Simulation summary

Task: estimate the LDA result for RhVSb in F-43m (remark: other calculations of this phase find no net moment).
Answer: total spin moment per formula unit 1.00 μB

Q: What does r2SCAN give for MnUAsN in P4/nmm?
A: The net moment is 0.00 μB/formula unit.

Task: estimate the r2SCAN+U+rVV10 result for VCrTeBr3 in Pmm2 (remark: the magnetic order is undecided).
Answer: total spin moment 6.01 μB/formula unit

Task: estimate the r2SCAN result for SrZnSe2O6 in P2_1/c.
Answer: total magnetic moment 0.00 μB/formula unit

Task: estimate the r2SCAN result for (NH4)2B4O7·H2O in C2.
Answer: net magnetic moment per f.u. 0.00 Bohr magnetons

Q: What does r2SCAN give for rutile-type tellurium dioxide?
A: The magnetic moment per formula unit is 0.00 μB.

Task: estimate the r2SCAN result for monoclinic gallium(III) sulfide.
Answer: total magnetic moment 0.00 μB/formula unit

Task: estimate the BEEF-vdW result for Au2U in Cmmm.
Answer: total magnetic moment 0.00 μB per formula unit

Q: What does r2SCAN give for Pd8Co2Mn in C2/m (remark: another spin order may be lower)?
A: The magnetic moment is 10.88 μB per formula unit.

Q: What does r2SCAN give for Pd2NiAgO6 in Cmmm?
A: The net magnetic moment per f.u. is 0.00 Bohr magnetons.

Q: What does r2SCAN give for Y2Cr4Al3C3 in C2/m?
A: The total magnetic moment per formula unit is 0.00 μB.

Q: What does r2SCAN+U give for AuGe7V16O48 in P1 (remark: the magnetic order is undecided)?
A: The net magnetic moment per f.u. is 15.00 Bohr magnetons.

Q: What does r2SCAN+rVV10 give for TiTeF8 in Pbca?
A: The net magnetisation is 0.00 μB per formula unit.

Task: estimate the AM05 result for IrLa6O12 in R-3 (remark: other calculations of this phase find no net moment).
Answer: magnetic moment per formula unit 3.00 μB

Task: estimate the r2SCAN result for PtCsF6 in R-3m.
Answer: total spin moment per formula unit 1.00 μB

Task: estimate the r2SCAN result for Zn6Mg5 in P3m1.
Answer: net magnetisation 0.00 μB per formula unit

Task: estimate the r2SCAN+U result for AgCoF8 in C2/m.
Answer: net magnetic moment per f.u. 2.0 Bohr magnetons

Q: What does r2SCAN+rVV10 give for SnIrMg2 in P4_2/mnm?
A: The net magnetic moment is 0.00 μB/formula unit.

Task: estimate the r2SCAN result for Ta4Hg3O12 in R3.
Answer: magnetic moment 0.00 μB per formula unit

Task: estimate the PBEsol result for TiVCr2N4 in Pmm2 (remark: doubtful; another spin order may be lower).
Answer: magnetic moment 3.26 μB per formula unit

Q: What does r2SCAN give for IrCo3Mn2Si2 in P-4m2?
A: The total magnetic moment is 10.0 μB/formula unit.

Task: estimate the r2SCAN result for Eu2Pt2In in C2/c.
Answer: magnetic moment per formula unit 14.04 μB

Q: What does PBE0 give for α-samarium metaborate (remark: other calculations of this phase find no net moment)?
A: The total spin moment per formula unit is 5.0 μB.

Q: What does r2SCAN give for AlZn4AsS4 in Cmc2_1?
A: The magnetic moment is 0.00 μB per formula unit.

Q: What does r2SCAN give for PtPd4FeP in P4/mmm?
A: The magnetic moment per formula unit is 0.00 μB.

Q: What does r2SCAN give for ε-nickel nitride?
A: The net magnetic moment is 0.00 μB/formula unit.

Q: What does r2SCAN give for Ir3MgSi7 in R-3c?
A: The net magnetic moment is 0.00 μB per formula unit.

Task: estimate the r2SCAN result for IrZr3 in I-42m.
Answer: magnetic moment 0.25 μB/formula unit

Q: What does r2SCAN give for Fe6ZnGa2 in Fmmm?
A: The magnetic moment per formula unit is 14.97 μB.

Q: What does r2SCAN give for GaCu2S3 in Cc?
A: The total spin moment is 0.00 μB per formula unit.

Q: What does r2SCAN give for CuMgHg2GaTe5 in C2?
A: The magnetic moment is 0.00 μB per formula unit.

Task: estimate the r2SCAN+rVV10 result for Sb8Se3S9 in P-1.
Answer: net moment per formula unit 0.00 μB